Simulation summary

We ran PET-OMAD-S (machine-learned potential) on double perovskite Cs2AgInF6 (Fm-3m) and found that its conventional cell volume is 731.2 Å³ and its number of atoms in the cell is 40.

When Sr4Cu2MgTe2Se2F4 (P-4m2) is calculated with HSE06, the conventional cell volume is 322.2 Å³, the number of formula units Z is 1 and the volume per atom is 21.48 Å³.

We ran HSE06 on GePb$_5$C$_2$ (No. 25) and found that its conventional cell volume is 208.3 Å³ and its number of atoms in the cell is 8.

We ran r²SCAN on Be$_2$GeO$_4$ (No. 122) and found that its conventional cell volume is 242.5 Å³, its number of formula units Z is 4 and its volume per atom is 8.660 Å³.

When AlHgCdCuSe$_4$ (No. 82) is calculated with SCAN, the conventional cell volume is 398.1 Å³ and the number of formula units Z is 2.

When In$_4$AgTa$_5$ (No. 123) is calculated with PBEsol, the conventional cell volume is 184.8 Å³ and the number of atoms in the cell is 10.

We ran PBE on InScY$_2$N$_4$ (No. 119) and found that its conventional cell volume is 217.5 Å³ and its number of formula units Z is 2.

When Cr3WO6 (R-3) is calculated with r2SCAN+U, the conventional cell volume (hexagonal axes, Z = 6) is 613.8 Å³.

When Al$_4$Te$_5$S (No. 8) is calculated with PBEsol, the conventional cell volume is 634.0 Å³ and the number of atoms in the cell is 20.

When SnInLa$_2$ (No. 123) is calculated with SCAN, the conventional cell volume is 120.7 Å³ and the number of atoms in the cell is 4.

When Zr6CuSi8S4 (Cmcm) is calculated with r²SCAN, the conventional cell volume is 1271 Å³ and the number of atoms in the cell is 76.

When WC-type niobium mononitride is calculated with PBEsol, the conventional cell volume (2 atoms) is 21.40 Å³.

We ran PBEsol on Ga$_2$PSb (No. 8) and found that its conventional cell volume is 575.7 Å³, its number of formula units Z is 6 and its volume per atom is 23.99 Å³.

We ran PBEsol on Ni$_2$TaSi$_2$ (No. 139) and found that its conventional cell volume is 125.9 Å³, its number of formula units Z is 2 and its volume per atom is 12.59 Å³.

We ran r²SCAN on Mn3Al2Si (C2/m) and found that its conventional cell volume (12 atoms) is 158.5 Å³ and its volume per atom is 13.21 Å³.

We ran PBEsol on lead zirconium oxide (PbZrO$_3$) (No. 63) and found that its conventional cell volume is 557.6 Å³ and its number of atoms in the cell is 40.